First-principles data

| crystal | symmetry | theory | remark | result |
|---|---|---|---|---|
| NbRuP | F-43m | GGA-PBEsol | - | cell volume 193.7 Å³; number of formula units Z 4; volume per atom 16.14 Å³ |
| Tl3AgTe2 | P2_1/c | r2SCAN+rVV10 | - | unit cell volume (24 atoms) 733.4 Å³ |
| Ba2CrMoO6 | Fm-3m | r²SCAN | - | unit cell volume (40 atoms) 510.4 Å³; volume per atom 12.76 Å³ |
| Sc5AgAu4 | P4/mmm | r²SCAN | - | unit cell volume 194.9 Å³; number of formula units Z 1 |
| CaV2O6 | C2/m | BEEF-vdW | - | cell volume V 273.6 Å³; number of atoms in the cell 18; volume per atom 15.20 Å³ |
| Ta4AlW5 | P4/mmm | HSE | - | unit-cell volume (Z = 1) 164.9 Å³; volume per atom 16.49 Å³ |
| Ti3W3C4 | P3m1 | GGA-PBEsol | - | cell volume 120.0 Å³; number of formula units Z 1 |
| PdNiAu6 | I4/mmm | EAM (force field) | - | cell volume V 256.2 Å³; number of formula units Z 2 |
| Ga5AlP2Sb4 | P3m1 | HSE | - | cell volume 312.7 Å³; number of atoms in the cell 12 |
| PtAg2Cu3 | Pmmm | GGA-PBEsol | - | unit cell volume 83.02 Å³; number of atoms in the cell 6; volume per atom 13.84 Å³ |
| BiIn2LaTe6 | Cm | rVV10 | - | cell volume 715.7 Å³; number of formula units Z 2; volume per atom 35.79 Å³ |
| Hf3IrCu2 | P-3m1 | r²SCAN | - | unit cell volume (Z = 1) 101.3 Å³ |
| Sr3Al2Ge4 | C2/m | r²SCAN | - | cell volume V 442.3 Å³; number of formula units Z 2 |
| RhPt2Ge2 | P-3m1 | GGA-PBEsol | - | unit-cell volume 81.43 Å³; number of atoms in the cell 5 |
| RaCaSe2 | R-3m | vdW-DF-cx | - | unit cell volume (hexagonal axes, 12 atoms) 380.2 Å³; volume per atom 31.68 Å³ |
| SnWTe4 | P2/m | r²SCAN | - | volume of the unit cell 184.1 Å³; number of formula units Z 1; volume per atom 30.68 Å³ |
| Mn3AlC | Pm-3m | r²SCAN | - | cell volume (5 atoms) 62.00 Å³ |
| CuAg3In | Cm | PET-OMAD-S (machine-learned potential) | - | unit cell volume 164.5 Å³; number of formula units Z 2 |
| Cd2GeSe4 | C2 | r²SCAN | - | conventional cell volume (14 atoms) 380.7 Å³; volume per atom 27.20 Å³ |
| vacancy-ordered double perovskite Rb2MnCl6 | Fm-3m | GGA-PBE | - | unit-cell volume 1041 Å³; number of atoms in the cell 36 |
| MgCuAl2 | Cmcm | GGA-PBEsol | - | cell volume 258.7 Å³; number of formula units Z 4 |
| Ga4SbAs3 | P3m1 | GGA-PBEsol | - | volume of the conventional unit cell 193.1 Å³; number of formula units Z 1; volume per atom 24.13 Å³ |
| Pd2Ni2SiGe3 | Pm | GGA-PBEsol | - | conventional cell volume 113.6 Å³; number of atoms in the cell 8; volume per atom 14.19 Å³ |
| PdRh3 | P4/mmm | r²SCAN | - | conventional cell volume 56.08 Å³; number of atoms in the cell 4 |
| In2GeBi2 | C2/m | PET-OMat-S (machine-learned potential) | - | unit-cell volume (20 atoms) 573.1 Å³; volume per atom 28.65 Å³ |
| HfSnS4 | P-4m2 | LDA | - | unit cell volume 123.2 Å³; number of formula units Z 1 |
| In | Pm-3m | LDA+SOC | - | cell volume 26.25 Å³; number of atoms in the cell 1 |
| Li2CdZnP2 | R3m | GGA-PBEsol | - | unit cell volume (hexagonal axes) 302.8 Å³; number of atoms in the cell 18; volume per atom 16.82 Å³ |
| Sn2OI2 | C2/m | r2SCAN+rVV10 | - | cell volume (20 atoms) 717.0 Å³ |
| HfNi4Zn2Ge | P4/mmm | vdW-DF3-opt1 | - | cell volume V 101.2 Å³; number of formula units Z 1 |
| Ir2Cu2Pt | C2/m | GGA-PBEsol | doubtful: it relaxed to a cell whose proportions differ from the given one's by over 8% | cell volume V (10 atoms) 133.6 Å³ |
| LiCdAuSn | F-43m | r²SCAN | - | unit cell volume 307.4 Å³; number of formula units Z 4 |